First-principles data

Within r²SCAN shifted to the HSE06 gap, CuAs2 [P21/c] is found to have a refractive index extrapolated to infinite wavelength of 4.16, an electronic dielectric constant of 17.3, a refractive index n (λ = 589 nm) of 5.12, a long-wavelength refractive-index anisotropy of 0.443, a birefringence at 589 nm of 0.862 and a direct-transition absorption onset at α = 1 × 10⁴ cm⁻¹ of 1.23 eV.
Within r²SCAN shifted to the HSE06 gap, K3ZnNO3Cl4 [Pnma] is found to have a refractive index extrapolated to infinite wavelength of 1.58, an electronic dielectric constant of 2.49, a refractive index n (λ = 589 nm) of 1.59, a long-wavelength refractive-index anisotropy of 0.065, a birefringence at 589 nm of 0.070 and an Abbe's number of 52.